{"compound": "monoclinic Ca2GeO4", "space_group": "#14", "method": "r2SCAN meta-GGA", "volume of the conventional unit cell [Å³]": 365.1, "number of atoms in the cell": 28}
{"compound": "Na2Pb2Ge2O7", "space_group": "P-3", "method": "r2SCAN meta-GGA", "unit-cell volume [Å³]": 198.4, "number of formula units Z": 1}
{"compound": "tetragonal Ba-Zn compound Ba4Zn", "space_group": "#87", "method": "DFT (PBEsol)", "cell volume (Z = 2) [Å³]": 460.9}
{"compound": "rhombohedral AlB6Sb7", "space_group": "#146", "method": "r2SCAN meta-GGA", "unit cell volume (hexagonal axes) [Å³]": 824.1, "number of atoms in the cell": 42}
{"compound": "tetragonal ytterbium scandium indium oxide (Yb2ScInO)", "space_group": "#123", "method": "optB88-vdW", "volume of the unit cell (Z = 1) [Å³]": 99.65}
{"compound": "tetragonal Ir-Pd-Pt compound IrPdPt6", "space_group": "#123", "method": "r2SCAN meta-GGA", "volume of the conventional unit cell [Å³]": 120.9, "number of atoms in the cell": 8}
{"compound": "trigonal AlSiSe3", "space_group": "#162", "method": "r²SCAN+rVV10", "unit cell volume [Å³]": 228.0, "number of formula units Z": 2}
{"compound": "triclinic Co-Pt-Pd compound CoPt2Pd", "space_group": "#2", "method": "MACE-MPA-0 (machine-learned potential)", "cell volume (Z = 1) [Å³]": 58.64, "volume per atom [Å³]": 14.66}